Computed values

We ran r²SCAN on the dilute limit of Sn doping in chalcopyrite CuInSe2 (space group I-42d) (remark: it replaces In) and found that its heat of solution ΔH_sol at the solubility limit is 0.71 eV and its solute misfit volume is 7.1 Å³ per solute atom.
When PdCu14Si (space group Amm2) is calculated with r²SCAN, the atomic volume is 11.7 Å3/atom.
We ran r2SCAN+rVV10 on CoTe3 (space group P21/c) and found that its maximum local moment m_max is 0.64 μB, its saturation magnetisation μ_0M_s is 0.05 T, its magnitude of the spin polarisation of the Fermi-level density of states is 38 % and its energy of the lowest non-ferromagnetic order relative to the ferromagnetic state is 7 meV per magnetic atom.
When boron-site chlorine in La3Rh9B2Sb (space group P-3m1) (1/4 substitution) is calculated with PBEsol+DMFT, the largest paramagnetic-state d-shell local moment at long times is 0.133 μB and the instantaneous d-shell moment (maximum over sites) is 1.226 μB.
We ran r²SCAN on Ba(BF4)2 (space group R-3m) and found that its optical permittivity ε_opt is 2.00, its ionic part of the relative permittivity is 4.39, its RI is 1.41, its birefringence magnitude is 0.015, its normal-incidence reflectance below the band gap is 0.029 and its clamped-ion polarisability is 8.32 Å³ per formula unit.
We ran HSE06+BSE on CH4N2Se (space group P21212) (2 GPa) and found that its binding energy of the lowest Q = 0 exciton is 1.225 eV, its first bright exciton energy EX is 3.166 eV and its n(589 nm) with excitonic effects is 2.084.
When Ba2RhPdGe (space group P4/nmm) is calculated with r²SCAN, the elastic stiffness C11 is 82.3 GPa, the elastic stiffness C12 is 35.1 GPa, the elastic stiffness C13 is 24.6 GPa, the elastic stiffness C33 is 49.1 GPa, the elastic stiffness C44 is 7.8 GPa and the elastic stiffness C66 is 38.2 GPa.
We ran PBEsol+SOC on a neutral vacant germanium site in YbMn2Ge2 (space group I4/mmm) (calculated in a cell of 25 atoms) (remark: 4f moments left out) and found that its electronic density of states near the Fermi level (within about 0.4 eV) is 0.684 states/eV per atom, its cell spin magnetic moment is 21.99 μB, its largest atomic spin magnetic moment is 2.575 μB and its highest atom-resolved orbital moment mL in absolute value is 0.020 μB.